| Formula | Space group | Theory | Result |
|---|---|---|---|
| Ag3BO3 | R-3c, rhombohedral | r2SCAN | principal component of the electric field gradient at the oxygen site -7.48 ×10²¹ V/m²; oxygen electric field gradient (EFG) asymmetry parameter 0.41; magnitude of CQ(O) 4.63 MHz; highest ν_NQR(O) 1.35 MHz |
| ordered Mg1.5Hg1.5Pd | P-62m, hexagonal | r2SCAN | principal component of the electric field gradient at the magnesium site 1.68 ×10²¹ V/m²; magnesium electric field gradient (EFG) asymmetry parameter 0.72; magnitude of CQ(Mg) 8.09 MHz; highest ν_NQR(Mg) 2.24 MHz; principal component of the electric field gradient at the palladium site -1.10 ×10²¹ V/m²; palladium electric field gradient (EFG) asymmetry parameter 0.00 |
| Ba4AuO | P2_1/m, monoclinic | r2SCAN | principal component of the electric field gradient at the oxygen site -0.24 ×10²¹ V/m²; oxygen electric field gradient (EFG) asymmetry parameter 0.69; magnitude of CQ(O) 0.147 MHz; highest ν_NQR(O) 0.041 MHz |
| C10H10Cl2N2O | P-1, triclinic | r2SCAN+rVV10 | principal component of the electric field gradient at the oxygen site -13.9 ×10²¹ V/m²; oxygen electric field gradient (EFG) asymmetry parameter 0.37; magnitude of CQ(O) 8.62 MHz; highest ν_NQR(O) 2.52 MHz |
| CaAu4Cd2 | I4/mmm, tetragonal | r2SCAN | principal component of the electric field gradient at the calcium site 0.47 ×10²¹ V/m²; calcium electric field gradient (EFG) asymmetry parameter 0.00; magnitude of CQ(Ca) 0.466 MHz; highest ν_NQR(Ca) 0.100 MHz; cadmium electric field gradient (EFG) asymmetry parameter 0.00 |
| Ta2Cr4Si5 | Ibam, orthorhombic | r2SCAN | principal component of the electric field gradient at the tantalum site -7.96 ×10²¹ V/m²; tantalum electric field gradient (EFG) asymmetry parameter 0.44; magnitude of CQ(Ta) 610 MHz; highest ν_NQR(Ta) 128 MHz |
| RbCdP | P63/mmc | r2SCAN+rVV10 | principal component of the electric field gradient at the phosphorus site -3.93 ×10²¹ V/m²; phosphorus electric field gradient (EFG) asymmetry parameter 0.00 |
| Pb2CdPuO6 | C2/m, monoclinic | r2SCAN+U | principal component of the electric field gradient at the lead site -8.40 ×10²¹ V/m²; lead electric field gradient (EFG) asymmetry parameter 0.68; principal component of the electric field gradient at the cadmium site 14.1 ×10²¹ V/m²; cadmium electric field gradient (EFG) asymmetry parameter 0.40 |